First-principles data

Na3GaS3 (P21/c) / DFT (r2SCAN) / conduction-band Fröhlich electron–phonon coupling constant 2.07 / stabilisation energy of the electron polaron 63 meV / e⁻ polaron eff. mass 0.46 m_e / hole polaron coupling constant (Froehlich alpha) 5.31 / E_bind of the hole polaron 171 meV / mean LO phonon frequency ω_LO 29 meV
lanthanum copper oxytelluride (LaCuOTe) (P4/nmm) / DFT (r2SCAN) / conduction-band Fröhlich electron–phonon coupling constant 1.11 / stabilisation energy of the electron polaron 39 meV / e⁻ polaron eff. mass 0.57 m_e / hole polaron coupling constant (Froehlich alpha) 1.32 / E_bind of the hole polaron 47 meV / m_pol (holes) 0.79 m_e
PbSb2O6-type strontium metaantimonate / DFT (r2SCAN) / conduction-band Fröhlich electron–phonon coupling constant 2.04 / stabilisation energy of the electron polaron 119 meV / e⁻ polaron eff. mass 0.62 m_e / hole polaron coupling constant (Froehlich alpha) 6.62 / mean LO phonon frequency ω_LO 57 meV
Zn3BeS4 (P-43m) / DFT (r2SCAN) / conduction-band Fröhlich electron–phonon coupling constant 0.582 / stabilisation energy of the electron polaron 28 meV / e⁻ polaron eff. mass 0.28 m_e / hole polaron coupling constant (Froehlich alpha) 1.13 / E_bind of the hole polaron 55 meV / m_pol (holes) 1.2 m_e
cubic perovskite CsCdF3 (Pm-3m) / DFT (r2SCAN) / conduction-band Fröhlich electron–phonon coupling constant 3.54 / stabilisation energy of the electron polaron 133 meV / e⁻ polaron eff. mass 0.93 m_e / mean LO phonon frequency ω_LO 36 meV
CsTlO2 (R-3m) / DFT (r2SCAN) / conduction-band Fröhlich electron–phonon coupling constant 1.33 / stabilisation energy of the electron polaron 63 meV / e⁻ polaron eff. mass 0.42 m_e / mean LO phonon frequency ω_LO 46 meV
Ba2ScAlSe5 (Cmc21) / r2SCAN+rVV10 and r2SCAN / conduction-band Fröhlich electron–phonon coupling constant 1.86 / stabilisation energy of the electron polaron 45 meV / e⁻ polaron eff. mass 0.81 m_e / hole polaron coupling constant (Froehlich alpha) 2.36 / E_bind of the hole polaron 58 meV / m_pol (holes) 1.8 m_e
ordered Ba0.5Sr1.5Sn (Pmc21) / DFT (r2SCAN) / conduction-band Fröhlich electron–phonon coupling constant 0.489 / stabilisation energy of the electron polaron 6.9 meV / e⁻ polaron eff. mass 0.20 m_e / hole polaron coupling constant (Froehlich alpha) 0.638 / E_bind of the hole polaron 9.0 meV / m_pol (holes) 0.29 m_e
cubic perovskite barium zirconate / DFT (r2SCAN) / conduction-band Fröhlich electron–phonon coupling constant 2.26 / stabilisation energy of the electron polaron 162 meV / e⁻ polaron eff. mass 0.94 m_e / hole polaron coupling constant (Froehlich alpha) 3.92 / E_bind of the hole polaron 287 meV / m_pol (holes) 5.2 m_e
CaB4O6F2 (P-1) / DFT (r2SCAN) / conduction-band Fröhlich electron–phonon coupling constant 3.00 / stabilisation energy of the electron polaron 230 meV / e⁻ polaron eff. mass 1.2 m_e / hole polaron coupling constant (Froehlich alpha) 16.2 / mean LO phonon frequency ω_LO 74 meV
K3GeO3(NH2) (P-1) / DFT (r2SCAN) / conduction-band Fröhlich electron–phonon coupling constant 2.89 / stabilisation energy of the electron polaron 125 meV / e⁻ polaron eff. mass 0.81 m_e / hole polaron coupling constant (Froehlich alpha) 14.8 / mean LO phonon frequency ω_LO 41 meV
Sr2ZnAsP (Cmc21) / r2SCAN+rVV10 and r2SCAN / conduction-band Fröhlich electron–phonon coupling constant 0.532 / stabilisation energy of the electron polaron 15 meV / e⁻ polaron eff. mass 0.21 m_e / hole polaron coupling constant (Froehlich alpha) 0.863 / E_bind of the hole polaron 23 meV / m_pol (holes) 0.45 m_e
SrGa2Si2O8 feldspar / DFT (r2SCAN) / conduction-band Fröhlich electron–phonon coupling constant 3.27 / stabilisation energy of the electron polaron 155 meV / e⁻ polaron eff. mass 0.94 m_e / mean LO phonon frequency ω_LO 45 meV
Na4TeO5 (P-1) / DFT (r2SCAN) / conduction-band Fröhlich electron–phonon coupling constant 3.61 / stabilisation energy of the electron polaron 151 meV / e⁻ polaron eff. mass 1.0 m_e / hole polaron coupling constant (Froehlich alpha) 18.1 / mean LO phonon frequency ω_LO 40 meV
Rb2Te (P63/mmc) / r2SCAN+rVV10 and r2SCAN / conduction-band Fröhlich electron–phonon coupling constant 2.58 / stabilisation energy of the electron polaron 32 meV / e⁻ polaron eff. mass 0.42 m_e / hole polaron coupling constant (Froehlich alpha) 4.03 / E_bind of the hole polaron 52 meV / mean LO phonon frequency ω_LO 12 meV
YSiSe3 (P21/c) / DFT (r2SCAN) / conduction-band Fröhlich electron–phonon coupling constant 2.42 / stabilisation energy of the electron polaron 59 meV / e⁻ polaron eff. mass 3.0 m_e / hole polaron coupling constant (Froehlich alpha) 1.73 / E_bind of the hole polaron 42 meV / m_pol (holes) 1.3 m_e